Calculated properties

formula & space group & system & functional & remark & result \\
\hline
Cr1 In1 Te2 & R$\bar{3}$m & - & r2SCAN+rVV10 & - & volume 26.7 Å^3/atom \\
monoclinic HfO2 & P21/c & N on O's site next to Ti on Hf's site & HSE06 & - & net spin magnetic moment m$_s$ at defect charge +3 0 Bohr magnetons; net spin magnetic moment m$_s$ at defect charge +2 1 Bohr magnetons; net spin magnetic moment m$_s$ at defect charge -1 0 Bohr magnetons; net spin magnetic moment m$_s$ at defect charge -2 1 Bohr magnetons; net spin magnetic moment m$_s$ at defect charge -3 2 Bohr magnetons \\
Ir1 Si3 Sr2 & Fmmm & - & r2SCAN & - & stiffness coefficient c$_{44}$ 31.6 GPa; stiffness coefficient c$_{55}$ 54.5 GPa; stiffness coefficient c$_{66}$ 32.0 GPa \\
F6 Nb1 Tl1 & Fm$\bar{3}$m & - & r2SCAN & has imaginary modes; without LO-TO splitting & maximum zone-center phonon frequency (no LO-TO splitting) 673 cm^-1 \\
Ag2 Se3 Si1 & P2$_1$/c & Cl$_\text{Se}$ (4-fold site), 1 out of 12 & r2SCAN & - & computed largest eigenvalue gap in the neighborhood of the Fermi level 1.066 eV; computed HOMO-LUMO gap 0.000 eV \\
Cs2PbSb2 & Ibam & - & LDA & - & computed band gap 0.20 eV \\
Cu1 Pd1 Sc2 & P4/mmm & - & AM05 & - & mean density of states in a window of roughly ±0.2 eV centred on E$_F$ 0.719 states/eV per atom; ⟨v$_F$⟩ 4.829 10⁵ m/s \\
As1 Cu1 Sr1 & P6$_3$/mmc & 300 K & r2SCAN & - & cutoff frequency for 50% of the phonon heat transport in 100 nm grains 76 cm^-1; cutoff frequency for 90% of the phonon heat transport in 100 nm grains 137 cm^-1 \\
C26H16N4O4 & P-1 & - & r2SCAN+rVV10 & - & formation energy from the elements -0.14 eV/atom \\
Al3 Ir1 Ti2 & P6$_3$/mmc & - & r2SCAN & - & bulk modulus B$_0$ 152 GPa \\
Ti2Ge3Si & C2221 & at 600 K & r2SCAN & metallic, and in good metals electrons carry most of the heat; by r2SCAN, their part is 53 W/(m K) at 300 K; the lattice part leaves out scattering by electrons, so may be too high & a-axis lattice thermal conductivity 3.2 W/m·K; phonon thermal conductivity along b 3.7 W/m·K; lattice thermal conductivity along the c axis 5.2 W/m·K \\
Ge1 P4 Sn1 Zn2 & I$\bar{4}$ & strained +2.4% in shear between [100] and [001] & PBEsol & - & min. optical phonon freq. at Γ (imag. as negative) 85.51 cm^-1 \\
Li2 Mn1 O8 P2 V1 & P2$_1$/m & - & r2SCAN+U & - & net spin moment 0.00 μB/atom \\
wurtzite indium monoarsenide & P6$_3$mc & 600 K & r2SCAN+rVV10 & - & κ$_L$ 9.4 W/m·K; isotopically pure κ$_{ph}$ 9.4 W/m·K; lattice thermal conductivity including grain-boundary scattering (100 nm grains) 4.2 W/m·K; lattice thermal diffusivity (D$_{lat}$) 6.5 mm²/s; volumetric specific heat at constant volume 1.45 MJ/(m³ K); heat-capacity-weighted anharmonic phonon linewidth as a percentage of frequency 2.5 \\
O6 Pa2 Pb1 & P$\bar{3}$m1 & 300 K & r2SCAN & - & median mean free path of heat carriers 5.7 nm; median v$_g$ (heat carriers) 2.2 km/s; median relaxation time of heat-carrying phonons 3.1 ps \\
Ga4 Mg1 Sc5 & P4/mmm & - & r2SCAN & - & shear modulus 37.4 GPa; Young's modulus of elasticity 96.1 GPa; Poisson's ratio (μ) 0.28; theoretical density 4.51 g/cm3; bulk modulus (K) 74.0 GPa; universal anisotropy factor A$_U$ 4.3 \\